At the PBE level, GaInTe₂ (R-3m) shows a volume of the conventional unit cell (hexagonal axes) of 338.9 Å³, a number of formula units Z of 3 and a volume per atom of 28.24 Å³.
At the HSE06 level, NbK₃O₂SeS (Cmm2) shows a unit cell volume (32 atoms) of 930.8 Å³ and a volume per atom of 29.09 Å³.
At the r2SCAN level, MoFe4Au (F-43m) (remark: doubtful) shows a cell volume (Z = 4) of 315.3 Å³.
According to r2SCAN+D3(BJ), Zr₂Cu₄Se₃S₃ (Cm) has a volume of the conventional unit cell of 469.1 Å³ and a number of formula units Z of 2.
At the r2SCAN level, SnHgTl₂Te₄ (I-42m) shows a unit cell volume of 542.7 Å³, a number of atoms in the cell of 16 and a volume per atom of 33.92 Å³.
At the MACE-MPA-0 (machine-learned potential) level, Sr2SnTiO6 (P4/mmm) shows a cell volume (10 atoms) of 130.4 Å³.
At the r2SCAN level, Ti2Ta2N3 (I4/mmm) shows a unit cell volume (14 atoms) of 157.9 Å³ and a volume per atom of 11.28 Å³.
According to PW91, BiLiO₂ (I4₁/amd) has a unit cell volume (16 atoms) of 224.5 Å³ and a volume per atom of 14.03 Å³.